Computed values

Compound	Symmetry	System	Theory	Calculated band gap [eV]	experimental value
Li2AgPaCl8	P-1	-	r²SCAN+rVV10	1.09	-
sodium bismuth indium sulfide Na4Bi3InS8	R-3m, rhombohedral	-	r²SCAN	1.63	-
CsLaTeCl2	Cmcm, orthorhombic	-	HSE	1.86	-
Bi3InS6	R3m	-	GW (G0W0@r²SCAN)	1.53	-
BaAgSi6	P4/mmm	on the lattice of BaAgGa6	LDA	0.00	-
SrPbTeO6	P312, trigonal	shear strain of +1.5% between the [0001] and [11-20] directions	r²SCAN0	4.39	-
yttrium scandium aluminum nitride YScAl2N4	C2/m, monoclinic	+2.4% (010) biaxial strain	HSE12s	2.04	-
Y6C2Se3S	C2/m, monoclinic	-	HSE	0.00	-
TiNbMn2Ni4Sb4	I-4, tetragonal	-	r²SCAN	0.00	-
strontium tantalum vanadium oxide Sr4TaVO8	Cmmm, orthorhombic	-	HSE	2.67	-
OsTlOCl4	C2/m, monoclinic	-	HSE	0.00	-
2H-CuScO2	P63/mmc	-	r²SCANh	3.36	CuScO2 (phase not stated): optical gap = 3.3 eV